| compound | space group | system | method | remark | surface energy σ [J/m²] |
|---|---|---|---|---|---|
| Al$_4$C$_4$Si (001) | I$\bar{4}$2m | - | r²SCAN | - | 2.13 |
| Os$_3$Ta (111) | Pm$\bar{3}$m | - | r²SCAN | - | 2.71 |
| P$_2$Si$_2$Ti$_5$ (110) | Cmce | terminated by half a layer of Ti over Ti and Si | r²SCAN | - | 2.26 |
| Ba8NiPdAu2 | P2/m | (010) surface, ending in half a plane of Ba2Pd over Ba2Au | r²SCAN | - | 0.51 |
| CP$_2$Sc$_5$ (010) | Pbam | terminated by Sc over P | r²SCAN | - | 1.44 |
| CuSb (10$\bar{1}$1) | P6$_3$/mmc | - | r²SCAN | - | 0.61 |
| Bi$_8$Br$_{18}$Sr$_{21}$ (210) | Fm$\bar{3}$m | - | r²SCAN | may be polar | 0.41 |
| La$_3$Sb$_{13}$Te$_3$Th$_9$ (10$\bar{1}$1) | R3 | - | r²SCAN+rVV10 | may be polar | 0.98 |
| MgScGa | Pnma | (001) surface, 12.4 Å film | LDA | doubtful: it includes the strain energy of another functional's geometry | 1.44 |
| CrSiTb (001) | P4/nmm | - | GGA-PBEsol | - | 0.88 |
| In$_4$PdSr (100) | Cmcm | - | r²SCAN | - | 0.78 |
| rock-salt VN | Fm-3m | (311) surface, ending in half a plane of V over N | r²SCAN | - | 1.96 |
| Co2HfGa | Fm-3m | (331) surface | r²SCAN | - | 2.40 |
| CrNbCN | R3m | (11-20) surface, 4.6 Å film | HSE12s | doubtful: it includes the strain energy of another functional's geometry | 3.84 |
| As$_4$CrV$_3$Zr$_4$ (010) | P2$_1$/m | - | r²SCAN | - | 1.91 |
| Ca$_3$GeMg$_6$Si$_3$Sn (10$\bar{1}$3) | P6$_3$ | - | r²SCAN | may be polar | 0.94 |
| NbZn$_5$Zr$_4$ (110) | P4/mmm | 9.5 Å thick film | HSEsol | doubtful: it includes the strain energy of another functional's geometry | 1.91 |
| Ca$_3$GeMgN$_4$ (111) | Pnna | - | r²SCAN | - | 1.22 |
| GaMn$_2$Nb (111) | Fm$\bar{3}$m | - | r²SCAN+rVV10 | - | 2.30 |
| CdCu$_2$Se$_4$Si (102) | I$\bar{4}$2m | terminated by Se over Cu$_2$CdSiSe$_2$ | r²SCAN | - | 0.44 |
| Ag$_2$Zr (10$\bar{1}$0) | P6/mmm | - | r²SCAN | - | 1.54 |
| Hf$_2$Pt$_6$Ta (001) | Cmcm | - | r²SCAN | - | 1.70 |
| Mg$_2$ScZn (100) | F$\bar{4}$3m | - | r²SCAN | - | 1.15 |
| defect chalcopyrite zinc gallium telluride (102) | - | - | r²SCAN+rVV10 | - | 0.52 |